Simulation summary

At the SevenNet-0 (machine-learned potential) level, AuInGe2O6 (R3) shows a unit cell volume (hexagonal axes) of 340.7 Å³ and a number of atoms in the cell of 30.
According to r2SCAN, La4Y2C3Se3 (C2/m) has a unit cell volume of 560.4 Å³ and a number of formula units Z of 2.
According to r2SCAN+D3(BJ), SnHgSe2 (R3m) has a unit cell volume (hexagonal axes, Z = 3) of 361.8 Å³ and a volume per atom of 30.15 Å³.
According to r2SCAN+rVV10, BiRhTe (P2_13) has a unit cell volume of 279.5 Å³ and a number of atoms in the cell of 12.
According to PET-OMat-S+D3(BJ) (machine-learned potential), Li2SnN2 (P-3m1) has a unit cell volume (5 atoms) of 49.37 Å³.
According to HSE06, Pb4Ga4GeS12 (P-42_1c) has a unit cell volume (42 atoms) of 1023 Å³ and a volume per atom of 24.35 Å³.
According to revPBE, delta-AuSn (P63/mmc) has a unit cell volume of 97.55 Å³ and a number of formula units Z of 2.
At the r2SCAN level, HoNiB4 (Pbam) shows a unit cell volume of 227.8 Å³, a number of atoms in the cell of 24 and a volume per atom of 9.490 Å³.
According to PBE, TiIn (P-6m2) has a unit cell volume (Z = 1) of 40.32 Å³.
At the PET-OMat-S (machine-learned potential) level, PbCdSSe (P3m1) shows a unit cell volume of 116.8 Å³ and a number of formula units Z of 1.
At the PBE level, fcc Au shows a unit cell volume (4 atoms) of 71.76 Å³.
At the rVV10 level, MgSn2As2 (R-3m) shows a unit cell volume (hexagonal axes, Z = 3) of 383.5 Å³.
At the MEAM (force field) level, NiFe (Pmmm) shows a unit cell volume (Z = 1) of 23.02 Å³.
At the MACE-MPA-0 (machine-learned potential) level, RbSe4I (F-43m) shows a unit cell volume of 1260 Å³ and a number of formula units Z of 4.
At the HSE06 level, Fe2Ge3O8 (P6_3mc) shows a unit cell volume of 275.3 Å³ and a number of atoms in the cell of 26.
According to HSE06, YN (P63/mmc) has a unit cell volume (4 atoms) of 68.04 Å³.
At the PBE level, rock-salt TaC shows a unit cell volume (8 atoms) of 89.76 Å³.
At the r2SCAN+U+rVV10 level, YBiCo2Se5 (P2_1/m) shows a unit cell volume of 445.5 Å³ and a number of formula units Z of 2.
According to r2SCAN+rVV10, Mg8Hg7RuSe8S8 (Cm) has a unit cell volume (Z = 2) of 1626 Å³.
At the r2SCAN level, In6BAs7 (R3m) shows a unit cell volume (hexagonal axes) of 1114 Å³ and a number of formula units Z of 3.
At the SevenNet-0 (machine-learned potential) level, Ta3TiMn8Al4 (Pm-3m) shows a unit cell volume (16 atoms) of 214.8 Å³.
According to r2SCAN, CaTi2O4 (Cmcm) has a unit cell volume (Z = 4) of 299.0 Å³.
According to MS2, RbAgS (P-6m2) has a unit cell volume (Z = 1) of 81.42 Å³.
According to BLYP, LaPd2Ag3 (P6/mmm) has a unit cell volume of 130.3 Å³ and a number of atoms in the cell of 6.
At the r2SCAN level, Li2La6Y2Si6O24(O2) (P-1) shows a unit cell volume of 545.2 Å³, a number of atoms in the cell of 42 and a volume per atom of 12.98 Å³.
At the LDA level, Pb3GeSn2 (P3m1) shows a unit cell volume (Z = 1) of 198.9 Å³ and a volume per atom of 33.15 Å³.
According to PBEsol, GaAlSb2 (R3m) has a unit cell volume (hexagonal axes) of 695.0 Å³ and a number of formula units Z of 6.
According to r2SCAN+U, NaAgCo2O4 (P-6m2) has a unit cell volume (8 atoms) of 81.04 Å³ and a volume per atom of 10.13 Å³.
At the LDA level, 1T-SnSe2 (P-3m1) shows a unit cell volume (Z = 1) of 74.88 Å³.
At the MACE-MPA-0 (machine-learned potential) level, Sn3SiGe4 (R3) shows a unit cell volume (hexagonal axes) of 604.6 Å³ and a number of formula units Z of 3.
At the r2SCAN+rVV10 level, Tl5USe5 (C2/m) shows a unit cell volume of 694.8 Å³, a number of atoms in the cell of 22 and a volume per atom of 31.58 Å³.
According to r2SCAN+rVV10, LaI (Fm-3m) has a unit cell volume of 266.1 Å³ and a number of formula units Z of 4.